Simulation summary

| crystal | space group | theory | result |
|---|---|---|---|
| Pb2LiKCl6 | No. 123 | PET-MAD-S 1.6 (machine-learned potential) | cell volume 358.8 Å³; number of formula units Z 1 |
| Au3Y2Ca | No. 123 | DFT (LDA) | cell volume (6 atoms) 131.5 Å³; volume per atom 21.91 Å³ |
| TiPdAl | P-62m | DFT-HSE06 | cell volume (9 atoms) 139.1 Å³ |
| Zn3Hf4 | No. 191 | PET-OMat-S (machine-learned potential) | cell volume (7 atoms) 129.1 Å³; volume per atom 18.45 Å³ |
| Ga2Zn3Ti9C4 | No. 187 | DFT-r2SCAN | cell volume 252.5 Å³; number of formula units Z 1 |
| Sn4Pt | No. 68 | DFT-PBEsol | cell volume 466.4 Å³; number of atoms in the cell 20 |
| Ti4CN2 | No. 139 | rev-vdW-DF2 | cell volume (14 atoms) 153.7 Å³; volume per atom 10.98 Å³ |
| B5P4Sb | No. 44 | DFT-r2SCAN | cell volume (20 atoms) 255.5 Å³; volume per atom 12.78 Å³ |
| In2AlNAs2 | I-4m2 | DFT-PBE | cell volume 270.3 Å³; number of atoms in the cell 12 |
| RuMoNb3 | No. 63 | DFT-r2SCAN | cell volume 331.5 Å³; number of atoms in the cell 20 |
| cubic GaN | - | RPBE+D3 | cell volume (Z = 4) 96.78 Å³ |
| InSc2P | No. 166 | DFT-PBEsol | cell volume (hexagonal axes, 12 atoms) 254.7 Å³ |
| Au3Cu5 | Cmmm | DFT-HSE06 | cell volume 226.5 Å³; number of atoms in the cell 16; volume per atom 14.16 Å³ |
| VMn2S4 | No. 12 | DFT-PBEsol | cell volume (14 atoms) 199.3 Å³ |
| Zr2Ti3ZnSb3 | P63/mcm | DFT-PBE | cell volume (Z = 2) 348.8 Å³ |
| GeSi7O16 | No. 152 | DFT-HSE06 | cell volume 947.5 Å³; number of formula units Z 3 |